DFT results

- Sr3Co(CN)3 [P63/m], (10-10) surface, ending in N over Sr: DFT (r2SCAN) calculated gap at face 1.24 eV
- orthorhombic Na₂LiGaAs₂ [Cmce], (110) face, top layer Na, then As and Ga: DFT (r2SCAN) calculated gap at face 1.18 eV
- monoclinic potassium chromium trifluoride, (021) face, top layer 2 F, then F: r²SCAN+U calculated gap at face 2.10 eV
- C6H4Cl2CuN2S [P21/m], (100) surface, ending in 2 Cl over C4N2H2S: r²SCAN+rVV10 calculated gap at face 1.05 eV